First-principles data

indium titanium fluoride (InTiF₅) in Immm, #71 was studied in r²SCAN+U, where its band gap pressure coefficient equals -321 meV/GPa, its calculated volume deformation potential of the band gap aV equals 9.09 eV, its calculated volume deformation potential of the minimum direct band gap equals 8.45 eV and its hydrostatic bulk modulus equals 28.4 GPa.